Calculated properties

With r²SCAN+rVV10, we obtain for monoclinic PaNiCsTe3 [P21/m, no. 11] a NN Ni–Te separation of 2.52 angstrom, a NN Pa–Te separation of 2.93 angstrom and a NN Cs–Te separation of 3.75 angstrom. Calculations on Pd2AgSi4 [R-3m] with DFT-r2SCAN yield a NN Pd–Si separation of 2.43 angstrom and a NN Pd–Ag separation of 2.67 angstrom. Calculations on triclinic C3H8N10O4 [P-1, no. 2] with r²SCAN+rVV10 yield a NN H–N separation of 1.01 angstrom, a NN O–N separation of 1.22 angstrom, a NN C–N separation of 1.33 angstrom and a minimum N–N interatomic distance of 1.33 angstrom. With r²SCAN+rVV10, we obtain for monoclinic SnKCsSeS2 [C2/m, no. 12] a NN Sn–S separation of 2.34 angstrom, a NN Sn–Se separation of 2.46 angstrom, a NN K–S separation of 3.11 angstrom and a NN Cs–S separation of 3.53 angstrom. With r²SCAN+rVV10, we obtain for hexagonal AgRbPo [P63/mmc, no. 194] a NN Ag–Po separation of 2.85 angstrom and a NN Rb–Ag separation of 3.81 angstrom. Calculations on trigonal MnCu2Ac3O9 [P-3m1, no. 164] with r²SCAN+U yield a NN Mn–O separation of 1.91 angstrom, a NN Cu–O separation of 1.96 angstrom and a NN Ac–O separation of 2.76 angstrom. With DFT-r2SCAN, we obtain for tetragonal Ga2InSc3 [P4/mmm, no. 123] a NN Sc–Ga separation of 2.91 angstrom and a minimum In–In interatomic distance of 3.11 angstrom. Calculations on monoclinic C10H12Co2N2O10 [P21/c, no. 14] with r²SCAN+rVV10 yield a NN H–O separation of 0.98 angstrom, a NN H–C separation of 1.08 angstrom, a NN C–O separation of 1.25 angstrom, a NN N–C separation of 1.34 angstrom and a NN Co–O separation of 2.05 angstrom. Calculations on trigonal CaKAsI6 [P312, no. 149] with r²SCAN+rVV10 yield a NN As–I separation of 2.88 angstrom, a NN Ca–I separation of 3.10 angstrom and a NN K–I separation of 3.45 angstrom. With r²SCAN+rVV10, we obtain for monoclinic C12H21F2NO3S [P21, no. 4] a NN H–N separation of 1.02 angstrom, a NN C–H separation of 1.08 angstrom, a NN C–O separation of 1.21 angstrom, a minimum C–C interatomic distance of 1.33 angstrom, a NN C–F separation of 1.37 angstrom and a NN O–S separation of 1.50 angstrom. Calculations on Mn3Fe4 [I4/mmm] with DFT-r2SCAN yield a minimum Fe–Fe interatomic distance of 2.45 angstrom, a minimum Mn–Mn interatomic distance of 2.54 angstrom and a NN Mn–Fe separation of 2.59 angstrom. With r²SCAN+U, we obtain for triclinic Ba3Ni6V2O24As4 [P1, no. 1] a NN As–O separation of 1.66 angstrom, a NN V–O separation of 1.66 angstrom, a NN Ni–O separation of 2.05 angstrom and a NN Ba–O separation of 2.90 angstrom. Calculations on orthorhombic BiSn4In3 [Pmn21, no. 31] with DFT-r2SCAN yield a minimum Sn–Sn interatomic distance of 3.02 angstrom, a NN In–Sn separation of 3.03 angstrom, a NN Sn–Bi separation of 3.12 angstrom and a NN In–Bi separation of 3.19 angstrom. Calculations on orthorhombic CoMoW2B3 [Cmcm, no. 63] with DFT-r2SCAN yield a minimum B–B interatomic distance of 1.89 angstrom, a NN Co–B separation of 2.05 angstrom, a NN W–B separation of 2.31 angstrom and a NN Mo–B separation of 2.35 angstrom. With DFT-r2SCAN, we obtain for tetragonal GaCo5V2B2 [P4/mbm, no. 127] a NN Co–B separation of 1.99 angstrom, a NN Co–Ga separation of 2.40 angstrom and a NN V–B separation of 2.40 angstrom. With r²SCAN+rVV10, we obtain for triclinic Pb2AgCsCl6 [P1, no. 1] a NN Ag–Cl separation of 2.57 angstrom, a NN Pb–Cl separation of 2.77 angstrom and a NN Cs–Cl separation of 3.36 angstrom. With r²SCAN+rVV10, we obtain for monoclinic PdNb2Se6 [C2/m, no. 12] a NN Pd–Se separation of 2.45 angstrom and a NN Nb–Se separation of 2.60 angstrom. Calculations on tetragonal CuCrCaAs2 [I-4m2, no. 119] with DFT-r2SCAN yield a NN Cr–As separation of 2.46 angstrom, a NN Cu–As separation of 2.46 angstrom and a NN Ca–As separation of 3.23 angstrom. With r²SCAN+rVV10, we obtain for Ba2Sr3LaTe6 [C2/m] a NN La–Te separation of 3.30 angstrom, a NN Sr–Te separation of 3.30 angstrom and a NN Ba–Te separation of 3.43 angstrom. With DFT-r2SCAN, we obtain for hexagonal IrLa2Ge3 [P6/mmm, no. 191] a NN Ir–Ge separation of 2.44 angstrom and a NN La–Ge separation of 3.28 angstrom. With r²SCAN+rVV10, we obtain for wurtzite ammonium fluoride a NN N–H separation of 1.04 angstrom and a NN H–F separation of 1.65 angstrom. With r²SCAN+rVV10, we obtain for RbTlPbS2 [C2/m] a NN Pb–S separation of 2.63 angstrom, a NN Tl–S separation of 2.91 angstrom and a NN Rb–S separation of 3.28 angstrom. Calculations on orthorhombic Pt2IrMg [Cmmm, no. 65] with DFT-r2SCAN yield a NN Ir–Pt separation of 2.75 angstrom and a NN Mg–Pt separation of 2.75 angstrom. With DFT-r2SCAN, we obtain for trigonal RhPdTlF6 [P312, no. 149] a NN Rh–F separation of 1.99 angstrom, a NN Pd–F separation of 2.19 angstrom and a NN Tl–F separation of 2.75 angstrom.